formula; symmetry; functional; result
Ca2VPt7P3; #119; r²SCAN; "field gradient Vzz (Ca) -0.59 ×10²¹ V/m²; field gradient's asymmetry (Ca) 0.28; quadrupole coupling size (Ca) 0.583 MHz; highest NQR line (Ca) 0.124 MHz; field gradient Vzz (V) 1.43 ×10²¹ V/m²; field gradient's asymmetry (V) 0.00"
SrAg2ZrCl8; P-1; r2SCAN+rVV10; "field gradient Vzz (Zr) 5.63 ×10²¹ V/m²; field gradient's asymmetry (Zr) 0.58; quadrupole coupling size (Zr) 24.0 MHz; highest NQR line (Zr) 6.79 MHz"
Cd2TeSe; P3m1; r2SCAN+rVV10; "field gradient Vzz (Te) 7.07 ×10²¹ V/m²; field gradient's asymmetry (Te) 0.00; field gradient Vzz (Se) -3.00 ×10²¹ V/m²; field gradient's asymmetry (Se) 0.00"
SmAgSi; P-62m; r²SCAN; "field gradient Vzz (Ag) -1.54 ×10²¹ V/m²; field gradient's asymmetry (Ag) 0.24"
Fe2CoRuSb8; #10; r²SCAN; "field gradient Vzz (Ru) 14.1 ×10²¹ V/m²; field gradient's asymmetry (Ru) 0.70; quadrupole coupling size (Ru) 156 MHz; highest NQR line (Ru) 43.5 MHz"
Fe3Sn; #221; r²SCAN; "field gradient Vzz (Fe) -5.07 ×10²¹ V/m²; field gradient's asymmetry (Fe) 0.00; field gradient Vzz (Sn) 0.00 ×10²¹ V/m²"
guanine (C5H5N5O); #14; r2SCAN+rVV10; "field gradient Vzz (O) -12.2 ×10²¹ V/m²; field gradient's asymmetry (O) 0.86; quadrupole coupling size (O) 7.56 MHz; highest NQR line (O) 2.05 MHz"
MgRhPuO6; #163; r2SCAN+U; "field gradient Vzz (O) -7.49 ×10²¹ V/m²; field gradient's asymmetry (O) 0.78; quadrupole coupling size (O) 4.63 MHz; highest NQR line (O) 1.27 MHz"
NaTl3U2S6; C2/m; r2SCAN+rVV10; "field gradient Vzz (Na) 0.70 ×10²¹ V/m²; field gradient's asymmetry (Na) 0.11; quadrupole coupling size (Na) 1.76 MHz; highest NQR line (Na) 0.881 MHz"
Ba2Gd(BO3)2Cl; #11; r²SCAN; "field gradient Vzz (Gd) -2.86 ×10²¹ V/m²; field gradient's asymmetry (Gd) 0.01; quadrupole coupling size (Gd) 87.9 MHz; highest NQR line (Gd) 44.0 MHz; field gradient Vzz (Cl) -1.41 ×10²¹ V/m²; field gradient's asymmetry (Cl) 0.72"
AgTa2O6; P4/mmm; r²SCAN; "field gradient Vzz (Ag) -2.08 ×10²¹ V/m²; field gradient's asymmetry (Ag) 0.00; field gradient Vzz (Ta) 7.79 ×10²¹ V/m²; field gradient's asymmetry (Ta) 0.00; quadrupole coupling size (Ta) 597 MHz; highest NQR line (Ta) 128 MHz"
Sc4In2CN; #164; r²SCAN; "field gradient Vzz (In) -30.1 ×10²¹ V/m²; field gradient's asymmetry (In) 0.00; quadrupole coupling size (In) 561 MHz; highest NQR line (In) 93.5 MHz; field gradient Vzz (C) 0.55 ×10²¹ V/m²; field gradient's asymmetry (C) 0.00"
YPdAgSi2; #119; r²SCAN; "field gradient Vzz (Si) -0.15 ×10²¹ V/m²; field gradient's asymmetry (Si) 0.69"
YAgPo2; P-421m; r2SCAN+rVV10; "field gradient Vzz (Y) -1.60 ×10²¹ V/m²; field gradient's asymmetry (Y) 0.49; field gradient Vzz (Ag) 3.69 ×10²¹ V/m²; field gradient's asymmetry (Ag) 0.00; field gradient Vzz (Po) -28.9 ×10²¹ V/m²; field gradient's asymmetry (Po) 1"
MnAl2I2Br6; #12; r2SCAN+U+rVV10; "field gradient Vzz (Mn) 1.58 ×10²¹ V/m²; field gradient's asymmetry (Mn) 0.67; quadrupole coupling size (Mn) 12.6 MHz; highest NQR line (Mn) 3.52 MHz; field gradient Vzz (Al) -1.25 ×10²¹ V/m²; field gradient's asymmetry (Al) 0.46"
Cd2Si2As3P; #5; r²SCAN; "field gradient Vzz (Cd) 6.33 ×10²¹ V/m²; field gradient's asymmetry (Cd) 0.20; field gradient Vzz (Si) -0.28 ×10²¹ V/m²; field gradient's asymmetry (Si) 0.56; field gradient Vzz (P) -5.14 ×10²¹ V/m²; field gradient's asymmetry (P) 0.83"